* GeSSe (Pmm2), sheet, 1-layer-thick film: DFT-LDA (remark: doubtful) surface ionization energy 4.55 eV
* ZnAgPSe₄ (I4̄), (100) surface plane: r²SCAN+rVV10 surface ionization energy 5.87 eV
* half-Heusler PtErSb, (100) surface plane, top layer a half layer of Pt, then ErSb, from the bulk band edges: DFT (r2SCAN) (remark: 4f levels left out) surface ionization energy 3.92 eV
* Hg₅Se₄S (P3m1), (112̄0) surface plane: r²SCAN+rVV10 surface ionization energy 5.43 eV
* Ho₂SrS₄ (Pnma), (001) surface plane, top layer S, then S and Sr, from the bulk band edges: DFT (r2SCAN) (remark: 4f levels left out) surface ionization energy 6.03 eV
* CdCa₂O₃, (001) film, around 10 Å thick, {110} surface in the parent cubic setting, substitutional Sr on the outermost Ca sites: DFT (PBEsol) ionization energy 2.77 eV
* PBr7 (Pnma), (110) surface, ending in Br over half a plane of Br, Br, P, half a plane of Br, 2 Br and Br, from the bulk band edges: r²SCAN+rVV10 surface ionization energy 6.34 eV
* Zn(N₃)₂ (zinc diazide) (P2₁/c), (010) surface plane, top layer N, then N, from the bulk band edges: r²SCAN+rVV10 surface ionization energy 7.35 eV